DFT results

Task: estimate the DFT (LDA) result for CoNi7 (Fm-3m).
Answer: volume of the conventional unit cell (32 atoms) 321.2 Å³

Task: estimate the r2SCAN+U result for CdMnO<sub>2</sub> (P3m1, #156).
Answer: volume of the conventional unit cell (Z = 1) 59.24 Å³

Task: estimate the DFT-PBEsol result for Mn<sub>2</sub>Co<sub>4</sub>PdPtNi<sub>8</sub> (I-42m, #121).
Answer: cell volume 358.2 Å³ and number of formula units Z 2

Q: What does GFN1-xTB (tight binding) give for Ag4BrCl3 (Pm-3m)?
A: The conventional cell volume is 181.0 Å³ and the number of atoms in the cell is 8.

Q: What does DFT-r2SCAN give for Pb<sub>2</sub>Bi (P-3m1, #164)?
A: The unit cell volume is 93.90 Å³ and the number of atoms in the cell is 3.

Q: What does DFT-HSE06 give for Ti<sub>2</sub>TaP (Cmcm, #63)?
A: The cell volume V is 244.6 Å³ and the number of formula units Z is 4.

Task: estimate the DFT-r2SCAN result for alpha-cadmium metaphosphate.
Answer: unit cell volume 929.5 Å³ and number of atoms in the cell 72

Task: estimate the r2SCAN+rVV10 result for TlTeI<sub>3</sub> (P1, #1).
Answer: conventional cell volume 412.7 Å³, number of formula units Z 2 and volume per atom 41.27 Å³